r2SCAN predicts that Nb$_{5}$S$_{4}$ (I4/m, no. 87) has a formation energy from the elements of -1.02 eV/atom.
r2SCAN gives ScMgCuGa (F-43m) an ε$_{1}$ at 633 nm of -3.2 and an ε″(633 nm) of 12.